SG4 gives hexagonal Ca2Zn2GeSn (P-6m2, hexagonal) a formation enthalpy of -0.50 eV/atom.
r²SCAN gives monoclinic Ti2HfSc5N8 (P2/m, monoclinic) a formation enthalpy of -2.11 eV/atom.